According to DD-RSH-CAM, antisite N on the Ga sublattice ($\mathrm{N_{Ga}}$) in Ga$_{7}$BN$_{8}$ (#8) (crystallographic site 4b, atomic coordinates (0.27, 0.25, 0.51)) (remark: further charges may be stable) has a d$_{FC}$ (hole capture, initial charge state 0) of 0.63 eV, a mean phonon energy ħω for hole capture at q = 0 of 71 meV and a lower bound on the Huang–Rhys factor S for hole capture in charge state 0 of 8.9.